tetragonal V₄Mo₅Cr (P4/mmm, no. 123) was studied in r2SCAN, where its modulus of elasticity in shear equals 80.4 GPa, its Young's modulus (Y) equals 218 GPa, its transverse contraction ratio equals 0.35, its mass density equals 8.64 g/cc, its bulk modulus under hydrostatic loading equals 245 GPa and its A_U equals 0.95.
Within r2SCAN, tetragonal BiZrSi₂O₈ (I4̄m2, no. 119) is found to have a modulus of elasticity in shear of 81.9 GPa, a Young's modulus (Y) of 214 GPa, a transverse contraction ratio of 0.31, a mass density of 5.76 g/cc, a bulk modulus under hydrostatic loading of 183 GPa and an A_U of 1.5.
Mg5Ga4Al4 (I4/m) was studied in r2SCAN, where its modulus of elasticity in shear equals 24.0 GPa, its Young's modulus (Y) equals 63.9 GPa, its transverse contraction ratio equals 0.33, its mass density equals 3.47 g/cc, its bulk modulus under hydrostatic loading equals 62.1 GPa and its A_U equals 0.26.
monoclinic C₁₂H₁₅NO₅ (P2₁, no. 4) was studied in r2SCAN+rVV10, where its modulus of elasticity in shear equals 5.6 GPa, its Young's modulus (Y) equals 14.9 GPa, its transverse contraction ratio equals 0.33, its mass density equals 1.55 g/cc, its bulk modulus under hydrostatic loading equals 13.9 GPa and its A_U equals 16.